Calculated properties

Within r²SCAN, PbTiB2O6(0001) (No. 148) is found to have a VBM depth below vacuum of 5.31 eV.
Nb12Ga3Sn (Pmmm) was studied in r²SCAN, where its product of resistivity and electron mean free path along the least favourable axis equals 13.1 ×10⁻¹⁶ Ω m².
Within BEEF-vdW, Ni6CuNb (No. 65) is found to have a density of states N(E) averaged over approximately EF ± 0.2 eV of 1.115 states/eV per atom.
WTiCrO6(110) (No. 102) (terminated by O (out of 3 O) over 2 O (out of 3 O) and Cr2Ti2W2O6, from the bulk band edges) was studied in HSE, where its surface EA equals 5.10 eV.
Within r2SCAN with HSE06 band edges, Si(Mg) in CdMgSi2As4 (No. 82) (in the growth that favours it most) is found to have an E_f(q = +2, EF = E_VBM) of -0.14 eV, an E_f(q = +1, EF = E_VBM) of 0.78 eV, an E_f(q = 0, EF = E_VBM) of 1.98 eV, an E_f(q = -1, EF = E_VBM) of 4.05 eV and an E_f(q = -2, EF = E_VBM) of 6.22 eV.
Within r2SCAN+rVV10, C14H12N4O4 (No. 7) is found to have an average volume of carbon atoms by Bader partitioning of 10.1 Å^3, an average volume of hydrogen atoms by Bader partitioning of 5.5 Å^3, an average volume of oxygen atoms by Bader partitioning of 16.8 Å^3 and an average volume of nitrogen atoms by Bader partitioning of 11.3 Å^3.
Within r²SCAN, RhCoSrAs2 (No. 119) is found to have an EFG Vzz (Sr) of -1.97 ×10²¹ V/m², a (Vxx − Vyy)/Vzz at the Sr site of 0.03, a magnitude of the Sr quadrupole coupling constant of 14.5 MHz, a highest pure quadrupole resonance frequency of strontium of 2.42 MHz, an EFG Vzz (Co) of 0.99 ×10²¹ V/m² and a (Vxx − Vyy)/Vzz at the Co site of 0.03.
Within r²SCAN, LaCdSrBaTe4 (No. 74) (Imma order with 50% unlike pairs) is found to have a formation energy of -1.54 eV atom⁻¹.
Within r²SCAN, the Mössbauer hyperfine parameters of 121Sb in Ag4MgSb2 (No. 166) is found to have an antimony isomer shift referenced to InSb of -0.60 mm/s, a Sb quadrupole interaction eQV_zz of -2.73 mm/s, an EFG Vzz (Sb) of 6.22 ×10²¹ V/m² and a (Vxx − Vyy)/Vzz at the Sb site of 0.00.
yttrium iron garnet (Y3Fe5O12) was studied in HSE06+D3, where its calculated minimum direct energy gap equals 3.31 eV. Measurements on Y3Fe5O12 (Ia-3d) find a band gap of 3.0 eV.
NiMgCa (No. 62) was studied in r²SCAN, where its EFG Vzz (Ca) equals 1.30 ×10²¹ V/m², its (Vxx − Vyy)/Vzz at the Ca site equals 0.09, its magnitude of the Ca quadrupole coupling constant equals 1.29 MHz, its highest pure quadrupole resonance frequency of calcium equals 0.275 MHz, its EFG Vzz (Mg) equals -0.41 ×10²¹ V/m² and its (Vxx − Vyy)/Vzz at the Mg site equals 0.25.
CrMn2Se4 (No. 1) was studied in r²SCAN, where its Cr-3d N(EF) per eV per Cr atom equals 0.18, its Mn-3d N(EF) per eV per Mn atom equals 0.099 and its Se-4p N(EF) per eV per Se atom equals 0.076.
PtCoO4 (No. 43) was studied in r2SCAN+U, where its Pt-site μ_spin magnitude (incl. SOC) equals 0.24 μB, its O-site μ_spin magnitude (incl. SOC) equals 0.12 μB and its net spin magnetic moment including spin–orbit interaction equals 0.91 μB per formula unit.
RhMnNi2O6 (No. 146) was studied in r2SCAN+U, where its n(O 2p) per atom summed over filled states equals 5.0 and its occupied O 2p band centre relative to EF equals -4.21 eV.
Al2FeSc (No. 123) was studied in DFT-LDA, where its magnetization M equals 0.01 μ_B/atom.
Within HSE, Ti5Sn3 (P63/mcm) is found to have a density of states N(E) averaged over approximately EF ± 0.4 eV of 0.510 states/eV per atom.
Within r2SCAN+rVV10, a neutral Cu vacancy in Cu4HfTe4 (I-42m) (Cu-rich) is found to have an E_form of 0.25 eV.
HfZnO3 (No. 62) was studied in revTPSS, where its calculated Eg (direct) equals 2.992 eV.
Within r²SCAN, glassy W–Cu–Fe (58 at.% W, 25 at.% Cu and 17 at.% Fe) (remark: a learned potential made the glass; some cells are partly ordered) is found to have a harmonic vibrational heat capacity per unit mass at 500 K of 0.185 J/g·K and a harmonic vibrational heat capacity per unit mass at 600 K of 0.186 J/g·K.
Within r²SCAN, Ti2BN(110) (No. 63) (terminated by Ti over N, Ti and B) is found to have an outward displacement of the outermost Ti atoms relative to the slab centre of -0.05 Å.
Within r2SCAN+U, V4Cr2O13 (No. 14) is found to have a distance to the convex hull of 0.0 meV atom⁻¹ and a theoretical density of 3.13 g/cc.
Substitutional vanadium on the titanium site in pre-perovskite lead(II) titanate (No. 87) (in the growth that favours it most) was studied in r2SCAN with HSE06 band edges, where its E_f(q = +1, EF = E_VBM) equals -1.76 eV, its E_f(q = 0, EF = E_VBM) equals 0.36 eV and its E_f(q = -1, EF = E_VBM) equals 3.26 eV.
V2CoAg2Se6 (No. 12) was studied in r²SCAN, where its average volume of silver atoms by Bader partitioning equals 27.6 Å^3, its average volume of cobalt atoms by Bader partitioning equals 10.4 Å^3, its average volume of vanadium atoms by Bader partitioning equals 10.1 Å^3 and its average volume of selenium atoms by Bader partitioning equals 26.5 Å^3.
Within r²SCAN, TiZr2O6(111) (No. 15) is found to have a VBM depth below vacuum of 7.48 eV.